ordered ZrBr2.5Cl0.5 in #38 | rVV10 | density of electronic states g(E) within roughly 0.4 eV on either side of the Fermi level: 0.682 states/eV per atom
intermetallic Ti5In2 in #12, Cd_In center, 1-in-8 replacement | DFT-HSE06 | density of electronic states g(E) within roughly 0.4 eV on either side of the Fermi level: 0.668 states/eV per atom
CoPtIr2Ge2Si6 in #6, -3% equibiaxial strain in (001), other strain components zero | DFT-HSE06 | density of electronic states g(E) within roughly 0.4 eV on either side of the Fermi level: 0.211 states/eV per atom | strain-induced change in total energy: 34.62 meV atom⁻¹ | mean in-plane stress (negative in compression): -12.92 GPa
Ca2PdCuP2 in P-6m2, neutral Ca vacancy, 24-atom cell | OFR2 | density of electronic states g(E) within roughly 0.4 eV on either side of the Fermi level: 0.452 states/eV per atom
Ga7AlN5As3 in #156 | SOGGA | density of electronic states g(E) within roughly 0.4 eV on either side of the Fermi level: 0.089 states/eV per atom
A15 V3Au, Lu_Au center, 25% Lu-doped | r²SCAN+SOC | density of electronic states g(E) within roughly 0.4 eV on either side of the Fermi level: 1.220 states/eV per atom
Ga4AlN4P in #44 | r²SCAN+D3(BJ)+SOC | density of electronic states g(E) within roughly 0.4 eV on either side of the Fermi level: 0.041 states/eV per atom
intermetallic NbMo5W2 in #115 | DFT-HSE06 | density of electronic states g(E) within roughly 0.4 eV on either side of the Fermi level: 0.402 states/eV per atom | maximum zone-centre vibrational frequency of the computational cell: 303.0 cm^-1
Pb4P5N3 in R3 | DFT-HSE06 | density of electronic states g(E) within roughly 0.4 eV on either side of the Fermi level: 0.285 states/eV per atom
intermetallic YScCu in #129, Y_Sc[0] center, simulation box of 24 atoms | r²SCAN+SOC | density of electronic states g(E) within roughly 0.4 eV on either side of the Fermi level: 1.050 states/eV per atom
Pb6GeSi5 in #156 | SOGGA | density of electronic states g(E) within roughly 0.4 eV on either side of the Fermi level: 0.362 states/eV per atom
intermetallic RhZnSn in #216, Zn_i[0] center, simulation box of 24 atoms | r²SCAN+SOC | density of electronic states g(E) within roughly 0.4 eV on either side of the Fermi level: 0.395 states/eV per atom